r2SCAN+U gives monoclinic potassium silver plutonium bromide KAgPuBr₅ in C2/c an E_f of -1.59 eV atom⁻¹.